When YMg6Zr in P4/mmm is calculated with DFT (r2SCAN), the electronic density of states at the Fermi level N(E_F) is 0.24 per eV per atom.

When telluronevskite (Bi3TeSe2) is calculated with r2SCAN+rVV10, the electronic density of states at the Fermi level N(E_F) is 0.045 per eV per atom.

We ran DFT (r2SCAN) on PtRh3La2Ge4 in P-4m2, #115 and found that its electronic density of states at the Fermi level N(E_F) is 0.54 per eV per atom.

When Y2MgAu4Si3 in P-4m2 is calculated with DFT (r2SCAN), the electronic density of states at the Fermi level N(E_F) is 0.29 per eV per atom.

We ran DFT (r2SCAN) on In2AuLa5 in Pbam, #55 and found that its electronic density of states at the Fermi level N(E_F) is 1.09 per eV per atom.

When Pt3IrLa2Ge4 in P-4m2, #115 is calculated with DFT (r2SCAN), the electronic density of states at the Fermi level N(E_F) is 0.58 per eV per atom.

We ran r2SCAN+rVV10 on Na2PtBr5 in Cmcm and found that its electronic density of states at the Fermi level N(E_F) is 0.062 per eV per atom.

We ran DFT (r2SCAN) on ZnCuMg in Imma, #74 and found that its electronic density of states at the Fermi level N(E_F) is 0.23 per eV per atom.

We ran DFT (r2SCAN) on MoVTa2 in Fm-3m, #225 and found that its electronic density of states at the Fermi level N(E_F) is 0.78 per eV per atom.

We ran DFT (r2SCAN) on Nb3V3Sn2 in Pmm2 and found that its electronic density of states at the Fermi level N(E_F) is 0.94 per eV per atom.

When Y2Si in P-62m is calculated with DFT (r2SCAN), the electronic density of states at the Fermi level N(E_F) is 0.35 per eV per atom.

When Zr8NS2 in C2/m, #12 is calculated with DFT (r2SCAN), the electronic density of states at the Fermi level N(E_F) is 0.87 per eV per atom.